Rb5Fe3O6 [I-42d] was studied in r²SCAN+U, where its Rb 4p electron count per atom (filled states) equals 6.0, its band center ε_4p − E_VBM of occupied Rb states equals -10.83 eV, its Fe 3d electron count per atom (filled states) equals 6.0, its band center ε_3d − E_VBM of occupied Fe states equals -3.66 eV, its O 2p electron count per atom (filled states) equals 5.3 and its band center ε_2p − E_VBM of occupied O states equals -2.28 eV.
AgZn2GaSe4 (silver zinc gallium selenide) [I-42m] was studied in r²SCAN, where its Ga 4p electron count per atom (filled states) equals 1.7, its Se 4p electron count per atom (filled states) equals 4.9 and its band center ε_4p − E_VBM of occupied Se states equals -2.73 eV.
Within r²SCAN, Ba4Cu [I4/m] is found to have a Ba 5p electron count per atom (filled states) of 6.0, an occupied Ba 5p band center relative to the Fermi level of -14.56 eV, a Cu 3d electron count per atom (filled states) of 9.9 and an occupied Cu 3d band center relative to the Fermi level of -2.58 eV.
C13H18N2O3 [P2_1] was studied in r²SCAN+rVV10, where its N 2p electron count per atom (filled states) equals 3.1 and its band center ε_2p − E_VBM of occupied N states equals -4.59 eV.